KAlWO5 (C2/c) by r²SCAN shifted to the HSE06 gap → zero-frequency electronic refractive index 2.01, clamped-ion dielectric permittivity ε(∞) 4.03, 589 nm refractive index 2.08, long-wavelength birefringence 0.057, birefringence Δn at 589 nm 0.067, Abbe's number 20
orthorhombic La2TiO5, Ti self-interstitial by HSE06 → trap level Et − Ev (4+/3+) 2.88 eV, trap depth Ec − Et (4+/3+) 2.25 eV, trap level Et − Ev (3+/2+) 3.30 eV, trap depth Ec − Et (3+/2+) 1.82 eV, trap level Et − Ev (2+/+) 4.08 eV, trap depth Ec − Et (2+/+) 1.04 eV
ordered Cs1.5K0.5CdBr4 (P-3m1, trigonal) by r²SCAN+rVV10 → E_form -1.58 eV per atom
Fe5Co6Ir (Cmmm, orthorhombic) by r2SCAN → on-site magnetic moment m_Ir 0.82 μB
C18H16FNO (P21) by r²SCAN+rVV10 → V/N 9.1 A^3/atom
Hf2NbCu (P4/mmm, tetragonal) by r2SCAN (remark: elastically unstable) → elastic stiffness constant C11 131 GPa, elastic stiffness constant C12 169 GPa, elastic stiffness constant C13 112 GPa, elastic stiffness constant C33 130 GPa, elastic stiffness constant C44 64.6 GPa, elastic stiffness constant C66 49.6 GPa
double perovskite Ba2NiOsO6 by r²SCAN+U → unscreened free-carrier plasma energy ħω_p 1.44 eV, lowest plasmon frequency 0.74 eV, energy width of the transparent range above the plasmon 1.75 eV, percentage of solar radiation absorbed by an opaque slab 79 %, light transmittance τv of a 10 nm layer 81 %, ⟨ε2^inter⟩ (800–2500 nm) 0.13
TaW2ReSe8 (Pmm2, orthorhombic) by rVV10 (remark: doubtful: the cells may be in different spin or electronic states, so their differences needn't come from the stated change) → density of electronic states g(E) within roughly 0.4 eV on either side of the Fermi level 0.415 states/eV per atom, VRH shear modulus G 31.19 GPa, VRH Young's modulus 77.31 GPa